{"compound": "HgBeZn2S2Se2", "space_group": "P2", "method": "HSE06 hybrid DFT", "E_form [eV/atom]": -0.7}
{"compound": "Fr3MoCl6", "space_group": "P-31c", "method": "r2SCAN+SOC", "m_orb(Mo) for M ∥ c [μ_B]": -0.061, "Mo orbital moment for magnetization along [1 −1 0] [μ_B]": -0.059}
{"compound": "MgCrON", "space_group": "P4/mmm", "method": "r2SCAN meta-GGA", "ε2 at 3 eV excluding the intraband (Drude) term": 14, "ε2 at 5 eV excluding the intraband (Drude) term": 3.7}
{"compound": "SrTiO3(100)/hexagonal MoS2(0001) interface", "method": "r2SCAN+rVV10", "W_sep [J/m²]": 0.51, "smallest cross-interface atomic separation [Å]": 2.85, "interface dipole potential step ΔV [eV]": 0.24}
{"compound": "Ga5AlP6", "space_group": "C222", "method": "r2SCAN meta-GGA", "min. optical phonon freq. at Γ (imag. as negative) [cm-1]": 103.4, "isotropic average of the lattice thermal conductivity tensor at 300 K [W/(m·K)]": 57.29, "average lattice thermal conductivity of the isotopically pure crystal at 300 K [W/(m·K)]": 59.29}
{"compound": "beta′-MoO3", "space_group": "P21/c", "system": "Co substituting for Mo (site 1 of 2), 1 in 8", "method": "r2SCAN meta-GGA", "cell length a [Å]": 7.385, "lattice constant b [Å]": 7.323, "c lattice constant [Å]": 10.60, "mean dopant-site bond length (CN = 6) [Å]": 1.882, "relative change in mean atomic volume [%]": -4.073}
{"compound": "Sr4Hf3SnO12", "space_group": "P-1", "system": "hydrogen interstitial, optimal growth conditions for forming the defect", "method": "r2SCAN with HSE06 band edges", "ΔEf(q = +1) with the Fermi energy at the VBM [eV]": -1.69, "ΔEf(q = -1) with the Fermi energy at the VBM [eV]": 6.63}
{"compound": "LiTaCl6", "space_group": "P-31m", "method": "r2SCAN+rVV10", "electron effective mass [m_0]": 3.30}
{"compound": "Fe2VTe4", "space_group": "C2/m", "method": "r2SCAN meta-GGA", "average Bader charge of Fe [e]": 0.58, "average Bader charge of V [e]": 1.09, "average Bader charge of Te [e]": -0.56}
{"compound": "Fr2PuO5", "space_group": "P4/mmm", "method": "r2SCAN+rVV10", "ΔE_hull [meV atom⁻¹]": 87, "theoretical density [g/cm³]": 6.51, "heat of formation with spin-orbit effects included [eV/atom]": -2.160, "DOS at the Fermi level (SOC included) [per eV per atom]": 0.73}
{"compound": "BaSr5S2Se4", "space_group": "C2/m", "method": "PET-OMAD-S (machine-learned potential)", "arithmetic mean of the Voigt and Reuss shear moduli [GPa]": 27.21, "E_Hill [GPa]": 67.97, "frequency of the highest optical mode at Γ in the computed cell [cm-1]": 196.1, "mixing energy relative to Ba3SSe2 and Sr3SSe2 in the Immm structure [meV atom⁻¹]": 8.694, "ν_VRH": 0.249, "longitudinal sound velocity vl (polycrystalline) [km s⁻¹]": 4.268}
{"compound": "Rb2KGaBi2", "space_group": "Ibam", "method": "r2SCAN+rVV10", "cell volume per atom [Å³ per atom]": 41}
{"compound": "AuRh(SO4)2", "space_group": "C2/m", "method": "r2SCAN meta-GGA", "E_form [eV/atom]": -1.0}
{"compound": "(NO)(PF6) (nitrosyl hexafluorophosphate)", "space_group": "P1", "system": "(1-10) surface plane", "method": "r2SCAN+rVV10", "surface energy [J/m²]": 0.2}
{"compound": "Gd2Ti2O7 (gadolinium titanate)", "space_group": "Cmc2_1", "system": "(010) surface plane, outermost layer O, subsurface Gd", "method": "r2SCAN meta-GGA", "outward relaxation of surface O atoms relative to the slab center [Å]": -0.04}
{"compound": "BaMg2InSi", "space_group": "I4mm", "method": "r2SCAN meta-GGA", "unscreened Drude ħω_p [eV]": 3.62, "minimum Drude plasma frequency over polarization directions [eV]": 2.31, "lowest plasmon excitation energy [eV]": 11.25, "solar-weighted absorptance of an optically thick sample [%]": 50, "daylight transmittance of a 10 nm film [%]": 27, "spectral width of the indefinite-permittivity range [eV]": 0.38}